hexagonal GeTa2V3 (#194) by r2SCAN => colour CIELAB (L*) 80, colour CIELAB (a*) 2, colour CIELAB (b*) 2, colour CIELAB (C*) 3
monoclinic BrCaO (#12), 2D slab, 2-layer-thick film by r2SCAN+D3(BJ) => cleavage energy 0.22 J/m2
orthorhombic Ba4CoNbO8 (#65) by r2SCAN+U => calculated band gap 1.77 eV
rhombohedral Au2Cu3 (#166) by AM05+SOC => density of states within about 0.2 eV of the Fermi level 0.316 states/eV per atom
RbCrS2 (R3m), +1% biaxial strain in the (10-10) plane by SevenNet-l3i5 (machine-learned potential) => volume 22.2 Å³/atom
RbNaNpBr6 (P-31c) by r2SCAN+rVV10 => site moments (Np) 2.97 μB
rhombohedral As2HgNa2Rb2 (#166) by PBEsol => formation energy -0.35 eV/atom
Ag2SiSe3 (P21/c) by PET-OMat-S (machine-learned potential) => lowest optical phonon at the zone centre (negative if imaginary) 20.84 cm⁻¹
rhombohedral AuBaCaPd (#160) by r2SCAN => quadrupole coupling size (Ca) 4.69 MHz, highest NQR line (Ca) 1.00 MHz
Ca2Au4AgAl3 (P-4m2), neutral Ca vacancy, 30-atom cell by r2SCAN => mean outward shift of the defect site's first shell of neighbours -0.009 Å, largest shift of a host atom 0.138 Å
trigonal Al2Ba3MoO9 (#164), at 4 gigapascals by PET-OMAD-S (machine-learned potential) => lowest optical phonon at the zone centre (negative if imaginary) 116.8 cm⁻¹
rhombohedral ordered Mg0.8Hg0.2S (#160), magnesium monovacancy, Wyckoff position 3a (0, 0, 0) by r2SCAN with HSE06 band edges => emission width at 300 K (electron capture at charge -1) 0.46 eV
tetragonal Cd4S5Sn (#139), at 1 gigapascals by PBEsol => volume 20.1 Å³/atom
C14H19N3 (P21) by r2SCAN+rVV10 shifted to the HSE06 gap => onset of direct absorption at 1 per μm 4.69 eV, calculated onset above band gap 0.39 eV, onset of direct absorption at 10 per μm 5.77 eV, direct absorption at 589 nm 0.00 per μm, efficiency of an ideal solar cell 0.5 μm thick by direct absorption 0.0 %
LaAu6Si2 (P4/mmm) by PBEsol => formation energy -0.42 eV/atom
β-Al2TiO5 (Cmcm), Al 2p core level, reference: aluminium, in space group 225 by r2SCAN => binding energy from the valence band top 71.85 eV, binding energy shift -0.85 eV, initial state part of the shift -3.08 eV, screening part of the shift 2.23 eV
orthorhombic BaN2O2Si2 (#60), p-type transport by r2SCAN+SOC => Seebeck coefficient at 300 K (doping 1e+18 per cm³) 592 μV/K, Seebeck coefficient at 300 K (doping 1e+19 per cm³) 395 μV/K, Seebeck coefficient at 300 K (doping 1e+20 per cm³) 207 μV/K, Seebeck coefficient at 300 K (doping 1e+21 per cm³) 79 μV/K
monoclinic Mo2O8Zr (#15), (001) facet, outermost layer O, subsurface O and O, from the bulk band edges by HSE06 => surface electron affinity 4.81 eV
Sr8PtAu2N (P2/m) by r2SCAN => field gradient Vzz (N) -0.83 ×10²¹ V/m², field gradient's asymmetry (N) 0.25, quadrupole coupling size (N) 0.411 MHz, highest NQR line (N) 0.334 MHz
tetragonal Ba3In2O6 (#139), electrons as charge carriers by HSE06+SOC => Seebeck coefficient at 900 K (doping 1e+18 per cm³) -534 μV/K, Seebeck coefficient at 900 K (doping 1e+19 per cm³) -338 μV/K, Seebeck coefficient at 900 K (doping 1e+20 per cm³) -155 μV/K
monoclinic CsLiO4W (#9) by r2SCAN => mean Bader charge (Cs) 0.90 e, mean Bader charge (Li) 0.90 e, mean Bader charge (W) 2.92 e, mean Bader charge (O) -1.18 e
SrCaGaGeN (P21/m) by r2SCAN => elastic constant (C46) 7.9 GPa
tetragonal GaMoRu2 (#123) by r2SCAN => nearest neighbours (Ru–Ga) 2.59 Å, nearest neighbours (Ru–Mo) 2.67 Å
filled β-Mn-type Mo3NPd2 by r2SCAN => plasma energy 1.5 eV, root mean square Fermi speed 0.21 ×10⁶ m/s, states of both spins at Fermi level 0.25 per eV per atom, electron phonon coupling lambda 0.26, transport electron phonon coupling 0.25, phonon energy below which half of the transport coupling lies 21 meV